crystal & symmetry & functional & remark & result \\
\hline
Ag6NiRh2Au3 & Cmmm, #65 & PBEsol+SOC & another spin order may be lower & magnetic moment per formula unit 1.23 μB \\
KMnCrTe2 & P42/mmc, #131 & r2SCAN+rVV10 & - & total spin moment per formula unit 0.00 μB \\
LiDyO2 & Pnma, #62 & r2SCAN & 4f moments left out & magnetic moment 0.00 μB/formula unit \\
Fe2BP3O12 & P63/m, #176 & optB86b-vdW & in its own antiferromagnetic order & net magnetisation 0.00 μB per formula unit \\
PdPtCdBi & Cmcm, #63 & r2SCAN & - & magnetic moment 0.00 μB per formula unit \\
LiBeF3 & P-421c & r2SCAN+rVV10 & - & total spin moment 0.00 μB per formula unit \\
Ra2CaWO6 & Fm-3m, #225 & r2SCAN+U & - & total spin moment 0.00 μB/formula unit \\
ThNb4C4 & I4/m, #87 & r2SCAN & - & total spin moment 0.00 μB per formula unit \\
HfZr2N & C2221 & r2SCAN & - & total magnetic moment 0.00 μB per formula unit \\
Co3PtTe8 & C2/m, #12 & r2SCAN+rVV10 & - & magnetic moment 0.00 μB/formula unit \\
BaMg2O3 & Cmc21, #36 & HSE06 & - & total magnetic moment 0.00 μB per formula unit \\
LaCeMn2Al6 & Fm-3m, #225 & PBEsol & doubtful; another spin order may be lower & net magnetic moment 0.68 μB/formula unit \\
Zr2CrPt & Cmmm & HSE06 & another spin order may be lower & net moment per formula unit 1.91 μB \\
Hf3TiCr2Ir2 & I4mm, #107 & optPBE-vdW & another spin order may be lower & net magnetic moment 1.56 μB/formula unit \\
Fe4Co3PtNi2 & Amm2, #38 & PBEsol & another spin order may be lower & magnetic moment 16.45 μB/formula unit \\
SrCa4O5 & I4/m, #87 & SCAN & - & net magnetic moment per f.u. 0.00 Bohr magnetons \\
Ru3Ir2Co & P-3m1, #164 & LDA & another spin order may be lower & net magnetic moment per f.u. 1.15 Bohr magnetons \\
Sc3PtZn2 & P-3m1, #164 & r2SCAN & - & net magnetic moment per f.u. 0.00 Bohr magnetons \\
CrB-type YCo & - & r2SCAN & - & net magnetisation 0.00 μB per formula unit \\
HfTiH3 & Cmmm, #65 & r2SCAN & the magnetic order is undecided & magnetic moment 0.00 μB per formula unit \\
K4S3Cl2 & Pnma & r2SCAN+rVV10 & - & total magnetic moment per formula unit 0.00 μB \\
Ti5CuAl3 & P63/mcm & r2SCAN & - & net magnetic moment 0.00 μB/formula unit \\
Ho2ScIr2Si3 & Cmcm, #63 & r2SCAN & 4f moments left out & net moment 0.00 μB/formula unit \\
HfSi2 (hafnium disilicide) & Cmmm, #65 & r2SCAN & - & total magnetic moment 0.00 μB per formula unit \\
Na2CeO3 (sodium cerate) & C2/c, #15 & HSE06 & - & net magnetic moment 0.00 μB per formula unit \\
WMn2Co4Si & P4/mmm, #123 & r2SCAN & - & magnetic moment 11.88 μB/formula unit \\
YCd(CO3)2 & R-3 & r2SCAN & the magnetic order is undecided & net moment per formula unit 0.55 μB \\
Pb4Ti3GeO12 & I4mm, #107 & r2SCAN & - & total magnetic moment 0.00 μB/formula unit \\
CoBr2 (cobalt bromide) & P-3m1, #164 & r2SCAN & - & net moment 0.00 μB/formula unit \\
MAX-phase Mo2GaC & - & LDA & - & magnetic moment 0.00 μB per formula unit \\
Ta2Mn & I4/mmm & r2SCAN & - & net magnetic moment 0.00 μB per formula unit \\
NaScSe2 & Cmmm, #65 & r2SCAN & - & total magnetic moment 0.00 μB per formula unit \\